Simulation summary

Calculations on Y2RhIr3Ge4 in P-4m2 with r2SCAN yield a color coordinate L* of 77, an a* coordinate in CIELAB color space of 0.00, a b* coordinate in CIELAB colour space of 8 and a colour coordinate C* (CIELAB) of 8.

With r2SCAN, we obtain for Ru₂TaMg in Fm3̄m, no. 225 a color coordinate L* of 75, an a* coordinate in CIELAB color space of 3, a b* coordinate in CIELAB colour space of 1 and a colour coordinate C* (CIELAB) of 3.

Calculations on NiYP₂ in P4/nmm, no. 129 with r2SCAN yield a color coordinate L* of 76, an a* coordinate in CIELAB color space of -3, a b* coordinate in CIELAB colour space of 6 and a colour coordinate C* (CIELAB) of 6.

With r2SCAN, we obtain for SrZn4Ga2 in Cmmm a color coordinate L* of 83, an a* coordinate in CIELAB color space of -3, a b* coordinate in CIELAB colour space of -4 and a colour coordinate C* (CIELAB) of 5.

Calculations on Y3Ag2Zn9 in Immm with r2SCAN yield a color coordinate L* of 82, an a* coordinate in CIELAB color space of 2, a b* coordinate in CIELAB colour space of 5 and a colour coordinate C* (CIELAB) of 6.

Calculations on CuPd₆Ba₂Sb in C2/m, no. 12 with r2SCAN yield a color coordinate L* of 78, an a* coordinate in CIELAB color space of -3, a b* coordinate in CIELAB colour space of 2 and a colour coordinate C* (CIELAB) of 3.

Calculations on Au₂PdSr in R3̄m, no. 166 with r2SCAN yield a color coordinate L* of 78, an a* coordinate in CIELAB color space of 1, a b* coordinate in CIELAB colour space of 1 and a colour coordinate C* (CIELAB) of 2.

Calculations on Au₆ZrY in Pmm2, no. 25 with r2SCAN yield a color coordinate L* of 77, an a* coordinate in CIELAB color space of -1, a b* coordinate in CIELAB colour space of 9 and a colour coordinate C* (CIELAB) of 9.